Calculated properties

Calculations on orthorhombic AgCoGa$_{2}$ (#38) with GGA-PBE yield a conventional cell volume (8 atoms) of 136.7 Å³ and a volume per atom of 17.09 Å³. With HSE, we obtain for monoclinic BaS$_{4}$SnSr (#11) a conventional cell volume of 404.0 Å³ and a number of atoms in the cell of 14. Calculations on monoclinic Ag$_{2}$Fe$_{5}$NaS$_{9}$ (#4) with r²SCAN yield a conventional cell volume of 734.7 Å³, a number of formula units Z of 2 and a volume per atom of 21.61 Å³. Calculations on YGeS (P4/nmm) with HSE yield a conventional cell volume (6 atoms) of 124.9 Å³. Calculations on Lu2MgO4 (Fd-3m) with r2SCANh yield a conventional cell volume (56 atoms) of 754.9 Å³. Calculations on monoclinic Co$_{3}$FeMnPd$_{3}$ (#10) with GGA-PBEsol yield a conventional cell volume of 100.8 Å³, a number of atoms in the cell of 8 and a volume per atom of 12.60 Å³. Calculations on tetragonal BiPd$_{12}$SbSc$_{2}$ (#139) with MACE-MPA-0 (machine-learned potential) yield a conventional cell volume of 535.0 Å³ and a number of formula units Z of 2. With r²SCAN, we obtain for orthorhombic Ga$_{2}$O$_{4}$Sr (#63) a conventional cell volume of 311.6 Å³ and a number of formula units Z of 4. With SevenNet-l3i5 (machine-learned potential), we obtain for cubic HfPtSi (#216) a conventional cell volume (Z = 4) of 226.9 Å³. Calculations on tetragonal C$_{2}$N$_{5}$Ti$_{8}$ (#92) with r²SCAN yield a conventional cell volume (60 atoms) of 618.6 Å³. With MACE-MPA-0+D3(BJ) (machine-learned potential), we obtain for ZrSiO4 (I41md) a conventional cell volume (24 atoms) of 252.0 Å³. Calculations on BaOs2O6 (Cmmm) with r²SCAN yield a conventional cell volume (18 atoms) of 250.0 Å³. With r²SCAN, we obtain for tetragonal Na$_{3}$O$_{4}$Sb (#91) a conventional cell volume of 387.7 Å³ and a number of atoms in the cell of 32. Calculations on monoclinic N$_{4}$Ti$_{2}$VZr (#10) with GGA-PBEsol yield a conventional cell volume (8 atoms) of 78.29 Å³. Calculations on hexagonal Bi$_{2}$CCa$_{3}$Ti (#187) with GGA-PBE yield a conventional cell volume of 183.4 Å³, a number of formula units Z of 1 and a volume per atom of 26.21 Å³. Calculations on Ba2Cu2AmNbO8 (P4/mmm) with r²SCAN yield a conventional cell volume (Z = 1) of 186.9 Å³ and a volume per atom of 13.35 Å³.